Computed values

crystal; space group; method; remark; result
ScFeAl; Imma, #74; GGA-PBEsol; -; unit cell volume (12 atoms) 183.6 Å³
V2Ru3Zn; P4/mmm, #123; GGA-PBEsol; -; "volume of the conventional unit cell 78.89 Å³; number of formula units Z 1"
Mg3HgSTe3; P3m1; PET-MAD-S 1.6 (machine-learned potential); -; unit cell volume (8 atoms) 249.8 Å³
Sn9Si2C; P3m1; GGA-PBEsol; -; unit cell volume (12 atoms) 345.9 Å³
gray arsenic; -; LDA; -; conventional cell volume (hexagonal axes, 6 atoms) 123.0 Å³
CsV3O8 (cesium trivanadate); P21/m, #11; r2SCAN+rVV10; -; "conventional cell volume (Z = 2) 341.0 Å³; volume per atom 14.21 Å³"
NaCeIn2Br6; R3, #146; r2SCAN+U; -; "conventional cell volume (hexagonal axes) 1093 Å³; number of formula units Z 3; volume per atom 36.44 Å³"
In2Ge3Sb2; P3, #143; r2SCAN+rVV10; -; unit cell volume (Z = 11) 2295 Å³
CsW2O6; Fd-3m, #227; PET-OMAD-S (machine-learned potential); -; "volume of the conventional unit cell 1108 Å³; number of atoms in the cell 72; volume per atom 15.39 Å³"
AuCuIn8; C222, #21; GGA-PBE; -; unit cell volume (20 atoms) 498.4 Å³
Cs6PdPt2; P-62m; GGA-PBE; -; unit cell volume (Z = 1) 388.2 Å³
CrTiNbO6; P312; r²SCAN; -; "cell volume 93.51 Å³; number of atoms in the cell 9"
LaB3N4; P-62c, #190; r²SCAN; -; "unit cell volume 146.9 Å³; number of formula units Z 2"
NbNi2Ga; Immm; SevenNet-l3i5 (machine-learned potential); -; "unit-cell volume 107.8 Å³; number of formula units Z 2; volume per atom 13.47 Å³"
Y5GaGe3; Cm, #8; r2SCAN+D3(BJ)-ATM; -; "volume of the conventional unit cell (Z = 2) 426.7 Å³; volume per atom 23.71 Å³"
La5P4Sb; R-3m; SevenNet-l3i5 (machine-learned potential); -; "volume of the conventional unit cell (hexagonal axes) 868.9 Å³; number of formula units Z 3"
W2CoNi; Pmm2, #25; GGA-PBEsol; -; "unit cell volume 51.15 Å³; number of atoms in the cell 4; volume per atom 12.79 Å³"
CaPd6Bi; P-6m2, #187; r²SCAN; -; unit cell volume (24 atoms) 412.6 Å³
SiGe7; P-4m2, #115; GGA-PBEsol; -; "unit cell volume 180.5 Å³; number of formula units Z 1"
Hf4C2O; C2/m, #12; r²SCAN; -; cell volume V (Z = 2) 194.3 Å³
C15 NbCr2; -; PET-OMat-S (machine-learned potential); -; unit cell volume (24 atoms) 336.0 Å³
HfAuZnIn; F-43m; GGA-PBEsol; -; unit cell volume (Z = 4) 292.1 Å³
YNi4B4; P42/nmc, #137; r²SCAN; -; unit cell volume (18 atoms) 176.4 Å³
rock-salt sodium hydride; -; r²SCAN; -; "unit-cell volume (8 atoms) 111.0 Å³; volume per atom 13.87 Å³"
Ti3MoN2; Imm2, #44; PET-OMat-S (machine-learned potential); -; "unit-cell volume (12 atoms) 150.1 Å³; volume per atom 12.51 Å³"
CuSi4; Ccce, #68; r²SCAN; -; "unit-cell volume 289.5 Å³; number of atoms in the cell 20; volume per atom 14.47 Å³"
HfNb3S8; C2/m, #12; vdW-DF3-opt2; -; volume of the conventional unit cell (24 atoms) 468.6 Å³
Fe2CrVO6; R3, #146; r2SCAN+U; -; volume of the conventional unit cell (hexagonal axes, Z = 3) 301.5 Å³
TiN (titanium mononitride); -; GGA-PBE; -; "unit cell volume 76.72 Å³; number of formula units Z 4; volume per atom 9.590 Å³"
InGaO3; R32, #155; PET-OMAD-S (machine-learned potential); -; "cell volume (hexagonal axes) 336.3 Å³; number of formula units Z 6"
C6F6; P21/c, #14; r2SCAN+D3(BJ); doubtful: two programs disagree under rVV10; "unit-cell volume 287.2 Å³; number of atoms in the cell 24"
La8Sb2Te4SeS; C2/m, #12; GGA-PBEsol; -; "unit-cell volume 998.3 Å³; number of formula units Z 2"